r²SCAN+rVV10 gives Cd7Cl2S8Zn2 (P-4m2) a net magnetization of 0.0 μ_B/atom.
r2SCAN gives C3EuN6Na4 (Im-3m) (remark: the magnetic order is undecided) a net magnetization of 0.5 μ_B/atom.
r²SCAN-L gives 2H-Te2V (P6_3/mmc) a net magnetization of 0.3 μ_B/atom.
r²SCAN+U predicts that Ca2Co(SO3)3 (P-1) (remark: the magnetic order is undecided) has a net magnetization of 0.2 μ_B/atom.
r2SCAN predicts that Al3CrFe4 (P4/mmm) has a net magnetization of 0.0 μ_B/atom.
r2SCAN gives La2PtGe (Amm2) a net magnetization of 0.0 μ_B/atom.
r2SCAN gives HgNbReTi (P4/nmm) a net magnetization of 0.0 μ_B/atom.
PBEsol gives CrMn2Ni (Fm-3m) ((001) plane strained biaxially by +1.2%) (remark: doubtful) a net magnetization of 1.0 μ_B/atom.
r²SCAN+rVV10 predicts that Ce2K3S6Y (C2/m) has a net magnetization of 0.2 μ_B/atom.
r²SCAN+rVV10 predicts that CoNiTe3 (R-3) has a net magnetization of 0.0 μ_B/atom.
r²SCAN+U+rVV10 predicts that Mo2NiO7 (Pnna) (remark: the magnetic order is undecided) has a net magnetization of 0.0 μ_B/atom.
r2SCAN predicts that Gd2MgNi2 (P4/mbm) has a net magnetization of 0.0 μ_B/atom.
PBE0 predicts that CoP (Pnma) has a net magnetization of 0.2 μ_B/atom.
r²SCAN+U predicts that F6FeNaSr (P2_12_12_1) has a net magnetization of 0.6 μ_B/atom.
r2SCAN gives HfLaN2 (Fd-3m) a net magnetization of 0.0 μ_B/atom.
r2SCAN predicts that U6Fe16Si7 (Fm-3m) has a net magnetization of 0.7 μ_B/atom.
r²SCAN+rVV10 gives Br2ClINb (Immm) a net magnetization of 0.0 μ_B/atom.
r²SCAN+rVV10 predicts that CoIr2 (C2/m) has a net magnetization of 0.8 μ_B/atom.
r2SCAN predicts that Cu2Se4SiZn (I-42m) has a net magnetization of 0.0 μ_B/atom.
r2SCAN predicts that InMgN3Zr (P3m1) has a net magnetization of 0.0 μ_B/atom.
r2SCAN predicts that CaMnO4Sr (I4mm) has a net magnetization of 0.0 μ_B/atom.
r2SCAN predicts that MgB2C (Amm2) has a net magnetization of 0.0 μ_B/atom.
BLYP predicts that alpha-MnO4S (remark: in its own antiferromagnetic order) has a net magnetization of 0.0 μ_B/atom.
r²SCAN+U predicts that Co3Mn7O11 (P2_1) (remark: the magnetic order is undecided) has a net magnetization of 0.3 μ_B/atom.